Computed values

crystal  symmetry  method  result
Cs14(Te3)(PO4)4  P1  r²SCAN  unit cell volume 950.2 Å³; number of formula units Z 1
WMoCr₄  F4̄3m  r²SCAN  unit cell volume 309.8 Å³; number of formula units Z 4
Pb₅STe₄  I4/mmm  GGA-PBE  volume of the conventional unit cell 677.3 Å³; number of formula units Z 2; volume per atom 33.86 Å³
GaAl2Sb2As  I-4m2  PET-MAD-S 1.6 (machine-learned potential)  volume of the conventional unit cell (12 atoms) 324.1 Å³
Ca₂Zn  C2/m  r²SCAN  cell volume V (Z = 4) 382.0 Å³
Ru₂CoNi  P3m1  GGA-PBE  cell volume V 50.23 Å³; number of formula units Z 1
GaAl₂AsP₂  Imm2  GGA-PBE  unit cell volume (Z = 2) 260.8 Å³
BeMgSn₂Sb₄  I4̄2m  PET-OMat-S+D3(BJ) (machine-learned potential)  unit-cell volume 490.4 Å³; number of atoms in the cell 16
Hf₂BO  Fd3̄m  r²SCAN  volume of the unit cell 828.2 Å³; number of atoms in the cell 64
Cs₂HfCl₄Br₂  C2/m  HSE  unit-cell volume 626.3 Å³; number of formula units Z 2
Mn₂CoSi  F4̄3m  GGA-PBEsol  volume of the conventional unit cell 170.8 Å³; number of atoms in the cell 16
weberite-type Y₃TaO₇  C222₁  HSEsol  cell volume V 569.1 Å³; number of formula units Z 4